Calculated properties

Q: What does MS1 give for Ca₃Cu₂O₅ [Immm]?
A: The calculated band gap is 0.00 eV.

Task: estimate the HSE06 result for Y₂PbAt₂ [R3̄m].
Answer: calculated band gap 0.43 eV